Q: What does mBEEF give for Ta2CuCo3Ni2 (space group Cmmm, #65) (remark: doubtful: it includes the strain energy of another functional's geometry)?
A: The formation energy is -0.2 eV per atom.